Computed values

We ran r2SCAN+rVV10 on Ga4Bi3As (P-43m) and found that its magnetic moment is 0.0 μB/atom.